First-principles data

| Compound | Symmetry | Case | Method | Remark | Work function φ [eV] |
|---|---|---|---|---|---|
| SrMg4Ga2 | Cmmm | (010) surface, ending in half a plane of Sr over Ga | DFT (r2SCAN) | - | 2.52 |
| Sc2AlB2 | P-6m2 | (11-20) surface | DFT (r2SCAN) | - | 2.97 |
| strontium niobium oxide (Sr$_3$Nb$_4$O$_{12}$) | Im$\bar{3}$ | (110) face, outermost layer 2 O, subsurface O | DFT (r2SCAN) | - | 4.00 |
| TiTa2AlC2 | P63/mmc | (10-10) surface | DFT (r2SCAN) | - | 4.12 |
| yttrium zirconium nitride (Y$_2$ZrN$_3$) | P$\bar{3}$m1 | (10$\bar{1}$0) face, 5.8 Å thin film | hybrid DFT (HSE06) | - | 3.30 |
| intermetallic Ir$_2$Ga$_2$Sn (112) surface | Pcca | - | DFT (r2SCAN) | - | 4.49 |
| RuTl$_2$Cl$_2$Br$_4$ (110) surface | C2/m | 5.7 Å thin film | DFT (PBEsol) | - | 5.83 |
| intermetallic Sc$_2$NiAl | - | (110) thin film, roughly 9 Å in thickness, outermost Al sites occupied by Mg | DFT (PBEsol) | - | 3.93 |
| Ca2Pd2In | C2/c | (110) surface, ending in Pd over Ca | DFT (r2SCAN) | - | 3.41 |
| Hf2InN | R3m | (11-20) surface, 8.0 Å film | DFT (PBEsol) | - | 3.53 |
| Y$_4$CSn$_2$ (100) surface | I4/mmm | 9.5 Å thin film | DFT (PBEsol) | - | 3.30 |
| SbVO4 | P21/c | (001) surface, 10.3 Å film | WC | not the ground state | 4.88 |
| intermetallic MnNi$_4$ (311) surface | Cmmm | - | DFT (r2SCAN) | - | 4.47 |
| intermetallic IrCo$_2$Al (110) surface | P4/mmm | 7.4 Å thin film | DFT-LDA | doubtful | 4.92 |
| titanium carbide (Ti$_9$C$_8$) | R$\bar{3}$ | (2$\bar{1}$$\bar{1}$6) face | DFT (r2SCAN) | - | 4.06 |
| cesium rubidium iodide (CsRb$_2$I$_2$) | P$\bar{3}$m1 | (01$\bar{1}$2) face | r2SCAN+rVV10 | - | 1.93 |
| Pt5Sn | C2/m | (100) surface, 12.5 Å film | HISS | - | 5.02 |
| IrCo | I41/amd | (001) surface, 5.6 Å film | DFT (PBEsol) | - | 5.37 |
| Ti$_5$C$_4$N (10$\bar{1}$1) surface | R$\bar{3}$m | outermost layer a half layer of C, subsurface Ti and N | DFT (r2SCAN) | - | 4.01 |
| shandite-type In$_2$Ni$_3$S$_2$ (0001) surface | - | outermost layer S, subsurface Ni$_3$In | DFT (r2SCAN) | - | 5.22 |
| intermetallic YbMg$_2$Bi$_2$ (11$\bar{2}$1) surface | P$\bar{3}$m1 | outermost layer Mg, subsurface Bi | r2SCAN+rVV10 | - | 4.13 |
| Ti$_3$CN$_2$ (001) surface | Immm | outermost layer TiN, subsurface TiC | DFT (r2SCAN) | - | 2.79 |
| intermetallic RhIn$_4$ (001) surface | P4/mmm | 17.9 Å thin film | DFT (PBEsol) | - | 3.95 |
| Mg5In3 | Fmmm | (110) surface, ending in Mg5In3 over Mg5In3 | DFT (r2SCAN) | - | 3.78 |